Q: What does r2SCAN shifted to the HSE06 gap + spin-orbit coupling give for LiGe3SbTe5 (space group R3m, no. 160)?
A: The calculated onset above band gap is 0.09 eV, the onset of direct absorption at 10 per μm is 1.19 eV, the direct absorption at 589 nm is 100 per μm and the efficiency of an ideal solar cell 0.5 μm thick by direct absorption is 21.4 %.